First-principles data

Compound & Space group & Theory & Result \\
\hline
BaFeO$_3$ & R3m & PBE+U & E$_f$ -2.18 eV/atom \\
NiCl3 & R-3c & DFT-PBE & mass density 3.40 g cm⁻³; cohesive energy 2.67 eV/atom; Fermi-level density of states 0.31 per eV per atom \\